* h-MgO [No. 194], (11-20) plane strained biaxially by -0.75%: mBJ calculated smallest direct gap 5.804 eV; vs expt.: unstrained MgO (rock-salt, Fm-3m): band gap 7.8 eV (approximate)
* ZrGe2 [No. 180]: DFT-PBEsol bulk modulus 124 GPa
* rock-salt HfN, (111) plane strained biaxially by +1%: DFT-PBEsol resistivity times mean free path, ρλ (in the basal plane) 6.553 10⁻¹⁶ Ω m², resistivity times mean free path, ρλ (along c) 6.798 10⁻¹⁶ Ω m², energy relative to the unstrained cell 3.436 meV/atom, mean in-plane stress, positive in tension 4.723 GPa
* RhInBi [No. 216]: DFT-PBEsol elastic constant C44 24.41 GPa, Poisson's ratio (Hill average) 0.374, longitudinal speed of sound in a polycrystal 3.623 km/s, transverse speed of sound in a polycrystal 1.627 km/s, elastic Debye temperature 193.8 K